First-principles data

At the r2SCAN+U level, NiFeO(AsO4) (C2/m) shows a density of 4.41 g/cm³.
According to PBEsol+DMFT at 600 K, Co2SiO4 (Fd-3m) has a magnetic ions' share of the states at the poorer edge of the gap by DMFT, taken as 0 if there is no gap or a wide band sets it of 91 % and a mean lasting moment of the Co atoms by DMFT of 2.9 μB.
At the r2SCAN+U level, Cs2MnCl6 (Fm-3m) shows a density of 3.24 g/cm³ and an energy above competing phases of -44 meV/atom.
According to GGA-PBEsol, zinc blende gallium arsenide (+2.4% strain along the [110] axis, no transverse cell relaxation) has an energy relative to the unstrained cell of 4.863 meV/atom and a uniaxial stress, positive in tension of 2.990 GPa.
At the r2SCAN meta-GGA level, Cs2PtAs2 (Cmcm) shows an electronic permittivity by r2SCAN of 7.14.
According to r2SCAN+U, CoFe5O8 (P2/c) has a density of 5.19 g/cm³ and an energy above competing phases of -5 meV/atom.
According to HSE06 hybrid DFT, Cs3TlF6 (Fm-3m) has a calculated least direct gap of 6.06 eV.
At the GGA-PBEsol level, Dy2Ga5Al2Ge5 (P1) shows an energy of formation of -0.23 eV per atom.
At the GGA-PBEsol level, antifluorite Na2S (Fm-3m) shows a calculated band gap of 2.42 eV.
At the GGA-PBE level, a neutral vacant Co site in Na2CoSnO4 (C2/m) (supercell size: 32 atoms) shows a mean outward shift of the defect site's first shell of neighbours of 0.229 Å and a largest shift of a host atom of 0.306 Å.
According to r2SCAN meta-GGA, CsNpF6 (R-3) (remark: the magnetic order is undecided) has a largest atomic moment of 1.77 μB, a magnetisation of 0.15 T and a lead of parallel spins over the best other order of 0.0 meV per magnetic atom.
According to GGA-PBE, Pd2Na (P63/mmc) (+2.4% (0001) biaxial strain, out-of-plane dimension fixed) has a mean distance to the nearest neighbour of 2.864 Å, a shortest distance from Pd to its first shell of neighbours of 2.694 Å and a longest distance from Pd to its first shell of neighbours of 2.776 Å.